Computed values

When NbMn2Sr3O9 in P-3m1 is calculated with r2SCAN+U shifted to the HSE06 gap, the refractive index at 589 nm (across c) is 3.21 and the refractive index at 589 nm (along c) is 3.08.